| crystal | space group | method | result |
|---|---|---|---|
| Cs₄BeP₂ | R3̄m | PBEsol | unit-cell volume (hexagonal axes, 21 atoms) 810.2 Å³ |
| Co₂RhAl₈ | Immm | r²SCAN | unit-cell volume (22 atoms) 303.4 Å³ |
| Hf₂TiVO₈ | Pm | PBEsol | unit-cell volume (Z = 1) 219.0 Å³; volume per atom 18.25 Å³ |
| B2 YbAu | - | r²SCAN | unit-cell volume (Z = 1) 45.18 Å³ |
| Cu2CdGeTe4 | I-42m | SOGGA | unit-cell volume (16 atoms) 441.8 Å³ |
| Cr₅O₆F₆ | C2/m | r²SCAN+U | unit-cell volume (34 atoms) 350.2 Å³ |
| Si3C | R3m | r²SCAN | unit-cell volume (hexagonal axes) 176.3 Å³; number of formula units Z 3 |
| Sc₄RhCo₂Hg | R3̄m | PBEsol | unit-cell volume (hexagonal axes, 24 atoms) 399.3 Å³ |
| BaAcBS₄ | P2₁/m | r²SCAN | unit-cell volume 339.6 Å³; number of atoms in the cell 14 |
| Ag₂SnTe₃ | P3̄m1 | r²SCAN+rVV10 | unit-cell volume (Z = 1) 157.4 Å³ |
| Lu₃Pd₄ | R3̄ | r²SCAN | unit-cell volume (hexagonal axes) 810.6 Å³; number of atoms in the cell 42; volume per atom 19.30 Å³ |
| Hf₃B₃C | Cmcm | r²SCAN | unit-cell volume (28 atoms) 324.0 Å³ |